{"compound": "wolframite-type MgMoO4", "method": "MACE-MPA-0 (machine-learned potential)", "remark": "doubtful: it includes the strain energy of another functional's geometry", "energy relative to the Cmcm structure [meV/atom]": 6.76}